CdSiO3 (Pmma) | rev-vdW-DF2 | unit-cell volume (10 atoms) 129.3 Å³
LiCuMnSe2 (P3m1) | r²SCAN | conventional cell volume (Z = 1) 94.80 Å³
c-BP | r2SCAN+rVV10 | unit cell volume 93.04 Å³ | number of atoms in the cell 8
Se2S (#5) | r2SCAN+D3(BJ) (remark: doubtful: it relaxed to a cell whose proportions differ from the given one's by over 8%) | cell volume V (Z = 2) 158.0 Å³
BaMg2As2O8 (#148) | r²SCAN | unit cell volume (hexagonal axes) 507.6 Å³ | number of formula units Z 3
silver iridium sulfide AgIrS2 (#166) | r²SCAN | unit cell volume (hexagonal axes, 12 atoms) 235.3 Å³ | volume per atom 19.61 Å³
Na2ClBr (#115) | r2SCAN+rVV10 | conventional cell volume 125.7 Å³ | number of formula units Z 1
intermetallic TiV2Ni4Pt3 (#8) | r²SCAN | unit cell volume 257.6 Å³ | number of formula units Z 2
tantalum tungsten silicide TaWSi (#189) | GGA-PBE | cell volume V (Z = 3) 139.6 Å³
magnesium copper oxide MgCu2O4 (#88) | GGA-PBEsol | cell volume (Z = 4) 268.0 Å³ | volume per atom 9.572 Å³
cesium potassium nickel oxide Cs4KNiO4 (#14) | r2SCAN+U | volume of the unit cell 1035 Å³ | number of formula units Z 4
InSBr (P3m1) | r2SCAN+rVV10 | conventional cell volume (3 atoms) 78.30 Å³
LiCoH3 (Pm-3m) | GGA-PBE | unit cell volume (Z = 1) 32.85 Å³
ordered Mg0.4Cd0.6Se (#166) | DFT-LDA | unit cell volume (hexagonal axes, 30 atoms) 638.3 Å³
francium magnesium hydride Fr2MgH4 (#139) | SOGGA | volume of the unit cell 267.9 Å³ | number of atoms in the cell 14
hafnium scandium arsenide Hf3ScAs2 (#115) | r²SCAN | cell volume 112.9 Å³ | number of formula units Z 1 | volume per atom 18.82 Å³